Computed values

Formula & Symmetry & System & Functional & Remark & Result \\
\hline
orthorhombic HfZr4N6 & Cmcm, No. 63 & - & r2SCAN & - & mass density 7.77 g/cm3; energy above the convex hull of competing phases 39 meV per atom; cohesive energy per atom 7.10 eV atom⁻¹; N(EF) 0.24 per eV per atom \\
H5NBr2 & Imm2 & on the lattice of H5NCl2 & rVV10 & - & lowest optical phonon frequency at Γ (imaginary shown as negative) 69.97 1/cm \\
monoclinic Cs2KBP2 & C2/m, No. 12 & temperature: 300 K & r2SCAN+rVV10 & - & lattice thermal conductivity 0.47 W/(m K); lattice thermal conductivity κl in the absence of isotopic disorder 0.47 W/(m K); lattice thermal conductivity at a crystallite size of 100 nm 0.41 W/(m K); phonon thermal diffusivity Dph 0.44 mm²/s; isochoric volumetric heat capacity 1.07 MJ/(m³ K) \\
monoclinic Rb2Mo3O10 & C2/c, No. 15 & - & r2SCAN & - & average volume per atom 17.6 Å³ per atom \\
moissanite-6H (SiC) & - & - & r2SCAN & - & energy of the nonpolar reference structure relative to the polar phase 483 meV per atom \\
cubic Sc3YO & Pm-3m, No. 221 & under 0.5 GPa & PBEsol+SOC & - & density of electronic states g(E) within roughly 0.2 eV on either side of the Fermi level 1.455 states/eV per atom \\
monoclinic Sc6HfZr5 & C2/m, No. 12 & - & r2SCAN & - & Sc 3d PDOS at EF (states/eV/Sc atom) 1.17; Hf 5d PDOS at EF (states/eV/Hf atom) 1.45; Zr 4d PDOS at EF (states/eV/Zr atom) 1.38 \\
non-crystalline (SnO2)0.479(In2O3)0.198(GeO2)0.323 & - & - & r2SCAN+rVV10 & a learned potential made the glass & ρ 6.263 g/cm3; Young's modulus of elasticity 113.196 GPa; avg. CN of cations 5.526; average bond length 2.040 Å; per-atom formation energy -1.763 eV atom⁻¹ \\
Rb2KInH6 & Fm-3m & - & r2SCAN & - & main component Vzz of the EFG tensor at Rb 0.00 ×10²¹ V/m²; main component Vzz of the EFG tensor at K 0.00 ×10²¹ V/m²; main component Vzz of the EFG tensor at In 0.00 ×10²¹ V/m²; main component Vzz of the EFG tensor at H 0.48 ×10²¹ V/m²; electric field gradient asymmetry η at the hydrogen nucleus 0.00; magnitude of the H quadrupole coupling constant 0.033 MHz \\
tetragonal AgCd2GaSe4 & I-42m, No. 121 & Ag_Cd & r2SCAN+rVV10 with HSE06 band edges & - & N_unpaired (q = 0) 1; N_unpaired (q = -1) 0.00 \\
cubic CsVCl6 & F-43m, No. 216 & - & MACE-MPA-0 (machine-learned potential) & - & lowest optical phonon frequency at Γ (imaginary shown as negative) 27.64 1/cm \\
tetragonal CuZnGaS3 & I-42d, No. 122 & - & r2SCAN+rVV10 & - & magnetization M 0.00 Bohr magnetons per atom \\